DFT results

Compound; Space group; Functional; Result
Ti8VGa2; Immm; r2SCAN meta-GGA; "⟨V_Bader⟩(Ti) 14.2 Å³; ⟨V_Bader⟩(V) 20.3 Å³; ⟨V_Bader⟩(Ga) 24.2 Å³"
Ag3UI2Br6; C2/m; HSE06 hybrid DFT; calculated lowest direct bandgap 1.52 eV